Simulation summary

DFT-r2SCAN run on K2VO2(PO4) in P21212 finished: magnetic moment = 0.00 μB/formula unit